DFT results

Within HSE06+SOC, Al0.8125Ga0.1875N/AlN on Al0.5Ga0.5N(0001) (remark: this method failed a lab check: barrier for holes) is found to have a valence band offset Ev(Al0.8125Ga0.1875N) − Ev(AlN) of 0.062 eV.
Within a dielectric-dependent hybrid+SOC, the LaScO3/Ba0.5Sr0.5TiO3 interface, (001) orientation, at the in-plane lattice constant of LaGa0.5Sc0.5O3 is found to have a valence band offset Ev(LaScO3) − Ev(Ba0.5Sr0.5TiO3) of -0.312 eV, a calculated energy gap of LaScO3 of 6.206 eV and a calculated energy gap of Ba0.5Sr0.5TiO3 of 3.253 eV.